DFT results

[SevenNet-l3i5 (machine-learned potential)] LaSO [Cmce]: conventional cell volume (Z = 8) = 471.7 Å³
[r2SCAN] CoUP2 [P4/nmm, tetragonal] (remark: doubtful): cell volume = 128.7 Å³, number of formula units Z = 2
[PBE] Hf2PbBaO6 [Amm2, orthorhombic]: volume of the unit cell (Z = 2) = 294.8 Å³
[vdW-DF-C09] diindium tritelluride [P3m1, trigonal]: unit cell volume = 182.5 Å³, number of formula units Z = 1, volume per atom = 36.50 Å³
[PBE] Ga9FeCa [P6_3/mmc, hexagonal]: volume of the conventional unit cell = 399.5 Å³, number of atoms in the cell = 22
[r2SCAN] La2InGa3Al4 [Amm2]: volume of the unit cell (20 atoms) = 426.1 Å³
[r2SCAN] Pt5NiVTa [P4/mmm, tetragonal]: unit cell volume = 117.9 Å³, number of formula units Z = 1
[r2SCAN] Ir3Pb2Al [P4/mmm]: unit cell volume (Z = 1) = 103.3 Å³, volume per atom = 17.22 Å³
[r2SCAN] zinc silicate phase II: volume of the conventional unit cell (28 atoms) = 318.3 Å³
[PBEsol] MnTa [Pm-3m, cubic]: cell volume (2 atoms) = 27.70 Å³
[r2SCAN] Cu6Sc2Ge [C2/m, monoclinic]: unit cell volume = 258.2 Å³, number of atoms in the cell = 18, volume per atom = 14.35 Å³
[rev-vdW-DF2] CoFeS2 [P-4m2, tetragonal]: unit cell volume = 62.49 Å³, number of formula units Z = 1, volume per atom = 15.62 Å³
[PET-OMat-S (machine-learned potential)] calcium ferrite [I4_1/amd, tetragonal] (remark: doubtful: it relaxed to a cell whose proportions differ from the given one's by over 8%): cell volume (28 atoms) = 350.5 Å³
[PET-OMAD-S (machine-learned potential)] Cd8SSeTe6 [Pmm2]: unit-cell volume = 513.7 Å³, number of formula units Z = 1
[LDA] rock-salt CaS [Fm-3m]: volume of the conventional unit cell (Z = 4) = 173.2 Å³, volume per atom = 21.65 Å³
[PET-OMAD-S (machine-learned potential)] Au2C3Se3 [P-1, triclinic]: volume of the conventional unit cell = 305.3 Å³, number of atoms in the cell = 16
[r²SCAN+rVV10] Pd3NdH4 [P2_12_12, orthorhombic]: unit cell volume (32 atoms) = 345.9 Å³
[PET-MAD-S 1.6 (machine-learned potential)] B3PAsSb [P3m1, trigonal]: unit cell volume (6 atoms) = 86.53 Å³, volume per atom = 14.42 Å³
[PET-OMat-S (machine-learned potential)] MoW5TiTa [R3m, rhombohedral]: volume of the unit cell (hexagonal axes) = 390.7 Å³, number of formula units Z = 3
[r2SCAN] CuYBaSe3 [Cmcm, orthorhombic]: unit-cell volume (24 atoms) = 622.6 Å³, volume per atom = 25.94 Å³
[PET-MAD-S 1.6 (machine-learned potential)] InCuNF [P3m1, trigonal]: volume of the unit cell = 60.94 Å³, number of atoms in the cell = 4
[optB88-vdW] InSbSeTe2 [C2/m, monoclinic]: unit-cell volume (Z = 4) = 621.2 Å³, volume per atom = 31.06 Å³
[PET-OMat-S (machine-learned potential)] Sn6Co5Au [P-3m1, trigonal]: cell volume = 218.8 Å³, number of formula units Z = 1
[PBEsol] PbLiN [P6_3mc, hexagonal]: conventional cell volume = 99.63 Å³, number of atoms in the cell = 6